Computed values

We ran r²SCAN on the As self-interstitial in rock salt InAs in No. 225 and found that its relaxation volume of one As interstitial is 38.6 Å³ and its total magnetic moment of the cell with one extra As atom relative to the pristine cell is 0.00 Bohr magnetons.